Simulation summary

Formula	Symmetry	Case	Functional	Result	experimental value
Mg4AuAl	I422, tetragonal	-	r2SCAN	formation enthalpy -0.25 eV per atom	-
TaPd5Zn	P4/mmm, tetragonal	-	r2SCAN	ε2^inter(3 eV) 28; ε2^inter(5 eV) 6.9	-
Cs3Y2I9	P6_3/mmc, hexagonal	-	r²SCAN + spin-orbit coupling	hole-band spin splitting 0.00 meV; VB spin-splitting coefficient α 0.00 eV Å; conduction band spin-splitting energy 0.00 meV; conduction-band spin-splitting constant α 0.00 eV Å	-
La2Cr3O12	Fddd, orthorhombic	-	r2SCAN	elastic tensor component C11 174 GPa; elastic tensor component C12 40.2 GPa; elastic tensor component C13 36.4 GPa; elastic tensor component C22 74.0 GPa; elastic tensor component C23 60.0 GPa; elastic tensor component C33 63.7 GPa	-
Ni2SiO4	Fd-3m	+2% biaxial strain in the (001) plane	r2SCAN	density ρ 5.224 g/cm^3; average nearest-neighbor distance 1.773 Å; shortest Ni–X distance (X in the first shell) 2.039 Å; longest Ni–X distance (X = first-shell neighbor) 2.100 Å; ε⊥ (normal to the (001) plane) -1.581 %	unstrained Ni2SiO4 (spinel, Fd-3m): density 5.35 g/cm³
1L-HfS2/1L-PbFI	-	-	r²SCAN+rVV10 with HSE06 band edges	conduction-band edge of HfS2 above that of PbFI -0.721 eV	-
Ba2Hg3Sn	Cm, monoclinic	-	r2SCAN	reflectivity for light of wavelength 450 nm 53 %; reflectivity for light of wavelength 550 nm 52 %; reflectivity for light of wavelength 633 nm 56 %; reflectivity for light of wavelength 650 nm 56 %	-
C19H14N2	P-1, triclinic	-	r²SCAN+rVV10	calculated smallest direct gap 2.81 eV	-